r2SCAN+rVV10, against HSE06's band edges predicts that a Si substitutional on As in Mg4As2Te (Fd-3m, no. 227) has a deepest defect level measured from the nearest band edge of 0.84 eV. r2SCAN+rVV10, against HSE06's band edges gives a N substitutional on O in C6H4B2O4 (Pbca, no. 61) a deepest defect level measured from the nearest band edge of 1.66 eV, an acceptor ionization energy ΔEA from the valence band edge of 1.66 eV, a classical capture barrier height in the configuration coordinate diagram of 2.53 eV and an acceptor PL peak energy of 2.51 eV. a hydrogen-like model (on r2SCAN+rVV10's band mass) gives interstitial H in Bi2OS2 (P4/nmm, no. 129) (remark: a hydrogen-like estimate) a deepest defect level measured from the nearest band edge of 0.00 eV and an EC − ED of 0.00 eV. r2SCAN, against HSE06's band edges gives interstitial Ni in MgCd3O4 (P-43m) a deepest defect level measured from the nearest band edge of 0.28 eV.